Computed values

| Compound | Theory | Remark | Result |
|---|---|---|---|
| NbB₂(101̄1)/Cu(100) interface, fit 3 | r2SCAN+rVV10 | - | ideal work of separation 2.93 J/m²; closest atomic contact across the interface 2.01 Å; Φ(film) − Φ(substrate) -0.186 eV |
| Ta(110)/Zr₅Te₆(101̄0) interface | r2SCAN+rVV10 | - | ideal work of separation 2.75 J/m²; closest atomic contact across the interface 2.69 Å; Φ(film) − Φ(substrate) 0.769 eV |
| CoPt(001)/NiO(100) interface | r2SCAN+rVV10 | this method failed a lab check: work of separation | ideal work of separation 2.00 J/m² |
| Bi(0001)/FePt(101) interface | r2SCAN+rVV10 | - | ideal work of separation 1.54 J/m²; closest atomic contact across the interface 2.76 Å; Φ(film) − Φ(substrate) -0.46 eV |